Calculated properties

1. La<sub>2</sub>YNi<sub>2</sub>B<sub>2</sub>N<sub>3</sub> (I4/mmm, No. 139): MACE-MPA-0 (machine-learned potential) unit cell volume (Z = 2) 272.5 Å³
2. CsHg<sub>4</sub>As<sub>3</sub> (P4/mmm, No. 123): PBEsol cell volume (8 atoms) 207.1 Å³
3. STO (R-3c, No. 167): LAK cell volume V (hexagonal axes) 368.1 Å³, number of atoms in the cell 30
4. ordered Mg<sub>0.25</sub>Cd<sub>0.125</sub>Zn<sub>0.625</sub>O (Pm, No. 6): SevenNet-l3i5 (machine-learned potential) cell volume (16 atoms) 206.1 Å³
5. Sr2CaP4 (Fdd2): HSE06 unit cell volume 1395 Å³, number of atoms in the cell 56
6. Sc<sub>4</sub>MgAg (P4/mmm, No. 123): AM05 cell volume (Z = 1) 133.9 Å³
7. SrAu2O4 (I41/a): LDA conventional cell volume 374.8 Å³, number of formula units Z 4
8. SbI3Cl8 (P-1): PET-OMat-S+D3(BJ) (machine-learned potential) volume of the conventional unit cell (12 atoms) 379.8 Å³
9. Mg<sub>2</sub>Y (P6/mmm, No. 191): PBEsol cell volume (Z = 1) 76.20 Å³
10. LiSc<sub>2</sub>MgTi<sub>2</sub>B<sub>12</sub> (P6mm, No. 183): r2SCAN volume of the conventional unit cell 166.5 Å³, number of formula units Z 1
11. Zr5AlPb2 (I4/mcm): EAM (force field) (remark: doubtful: it relaxed to a cell whose proportions differ from the given one's by over 8%) conventional cell volume (32 atoms) 845.4 Å³
12. MgNiGe3As4 (P63/mmc): r2SCAN+rVV10 unit cell volume 356.0 Å³, number of formula units Z 2
13. β′-As2Te3 (P21/m): r2SCAN+D4 volume of the conventional unit cell (40 atoms) 1158 Å³, volume per atom 28.94 Å³
14. SrPb4Se5 (Immm): r2SCAN unit cell volume (20 atoms) 596.2 Å³
15. K<sub>3</sub>Na<sub>2</sub>Br<sub>5</sub> (I4/mmm, No. 139): r2SCAN volume of the unit cell 651.0 Å³, number of formula units Z 2, volume per atom 32.55 Å³
16. Na<sub>5</sub>InTe<sub>3</sub> (P2<sub>1</sub>/c, No. 14): r2SCAN+rVV10 unit-cell volume 1109 Å³, number of formula units Z 4
17. silicon-III: PET-MAD-S 1.6 (machine-learned potential) unit cell volume (16 atoms) 293.7 Å³, volume per atom 18.36 Å³
18. Ba<sub>2</sub>PbBr<sub>3</sub>I<sub>3</sub> (P-62c, No. 190): r2SCAN unit cell volume 649.9 Å³, number of formula units Z 2, volume per atom 36.11 Å³
19. BaMgC2O6 (R-3c): PBE volume of the unit cell (hexagonal axes, 60 atoms) 760.7 Å³
20. Hf2ZrTiO8 (Cmm2): PBE cell volume (24 atoms) 296.4 Å³, volume per atom 12.35 Å³
21. Sr<sub>2</sub>Ca<sub>2</sub>MgCdP<sub>4</sub> (Cm, No. 8): PET-OMat-S (machine-learned potential) conventional cell volume 505.0 Å³, number of formula units Z 2
22. boron phosphate (I222, No. 23): PBE+D3(BJ) cell volume 140.3 Å³, number of atoms in the cell 12
23. SrGa(BO<sub>3</sub>)F<sub>2</sub> (P-62c, No. 190): r2SCAN volume of the unit cell (16 atoms) 181.0 Å³
24. MgTaIrZn (F-43m, No. 216): PET-OMAD-S (machine-learned potential) volume of the conventional unit cell 246.3 Å³, number of atoms in the cell 16, volume per atom 15.39 Å³